According to DFT (PBEsol), orthorhombic Co₅RuTaCu in Pmm2 has a DOS within ~0.2 eV of EF of 1.228 states/eV per atom, a spin polarization near the Fermi level of -44.25 % and a largest local magnetic moment (spin contribution) of 1.607 Bohr magnetons.
According to PW91+SOC, MoAg in Pmma has a DOS within ~0.2 eV of EF of 0.808 states/eV per atom and a ⟨vF⟩ of 3.844 10⁵ m/s.
According to BLYP, hexagonal Pd₆Ge₂Si in P-6 (+1% biaxial strain in the (0001) plane) has a DOS within ~0.2 eV of EF of 0.218 states/eV per atom.
At the r2SCAN meta-GGA level, hcp Tc in P63/mmc shows a DOS within ~0.2 eV of EF of 0.940 states/eV per atom, a ⟨vF⟩ of 5.265 10⁵ m/s, a direction-averaged Drude plasma frequency of 8.330 eV, an unscreened plasma energy in the basal plane of 7.722 eV, an unscreened plasma frequency along c of 9.428 eV and a ρ0λ averaged over transport directions of 4.877 10⁻¹⁶ Ω m².
At the DFT-LDA level, LaRh2Si2 in I4/mmm shows a DOS within ~0.2 eV of EF of 0.513 states/eV per atom.
At the PBEsol+SOC level, trigonal CdAg₂Au in P-3m1 shows a DOS within ~0.2 eV of EF of 0.286 states/eV per atom and a ⟨vF⟩ of 11.21 10⁵ m/s.
At the revPBE level, cubic HgY in Pm-3m (on the lattice of YZn) shows a DOS within ~0.2 eV of EF of 1.088 states/eV per atom and a ⟨vF⟩ of 3.402 10⁵ m/s.
At the r2SCAN meta-GGA level, TaZn2 in Fd-3m shows a DOS within ~0.2 eV of EF of 0.384 states/eV per atom.
According to DFT (PBE), hexagonal PtTe in P-6m2 has a DOS within ~0.2 eV of EF of 0.674 states/eV per atom and a ⟨vF⟩ of 4.586 10⁵ m/s.
According to DFT (PBE), tetragonal NbHfC₂ in P4/mmm has a DOS within ~0.2 eV of EF of 0.308 states/eV per atom and a ⟨vF⟩ of 6.900 10⁵ m/s.
According to optB88-vdW, cubic Laves phase Al2La in Fd-3m has a DOS within ~0.2 eV of EF of 0.621 states/eV per atom.
According to DFT (PBE), tetragonal AlIr₂W in P4/mmm has a DOS within ~0.2 eV of EF of 0.257 states/eV per atom and a ⟨vF⟩ of 7.494 10⁵ m/s.